Calculated properties

Crystal & Symmetry & Functional & Result \\
\hline
PuB2C & R-3m, #166 & SOGGA & cell volume V (hexagonal axes, Z = 9) 384.0 Å³ \\
Br & Pbcm & rVV10 & conventional cell volume (8 atoms) 247.5 Å³ \\
CsHgF4 & C2/c, #15 & r²SCAN+rVV10 & conventional cell volume 458.4 Å³; number of atoms in the cell 24; volume per atom 19.10 Å³ \\
NaCu4Sb2 & R-3m, #166 & rev-vdW-DF2 & volume of the conventional unit cell (hexagonal axes) 399.2 Å³; number of atoms in the cell 21 \\
NbGeSb & P4/nmm & r²SCAN+rVV10 & volume of the unit cell 113.7 Å³; number of atoms in the cell 6 \\
Li2HgBr4 & Fmm2, #42 & r²SCAN+SOC & volume of the conventional unit cell 817.9 Å³; number of formula units Z 4 \\
zinc-blende GaP & - & SCAN & cell volume V 161.4 Å³; number of formula units Z 4 \\
W4Al & R-3m, #166 & r2SCAN & volume of the unit cell (hexagonal axes, Z = 3) 234.8 Å³ \\
CsCl-type PdMg & Pm-3m & r2SCAN & unit-cell volume 31.40 Å³; number of formula units Z 1 \\
CaMgPt4 & F-43m & r²SCAN-L & conventional cell volume 438.9 Å³; number of atoms in the cell 24; volume per atom 18.29 Å³ \\
FeH3 & Pm-3m, #221 & r2SCAN & unit cell volume (4 atoms) 18.92 Å³ \\
MnCoSSe & P-6m2, #187 & MACE-MPA-0 (machine-learned potential) & volume of the unit cell (16 atoms) 254.3 Å³ \\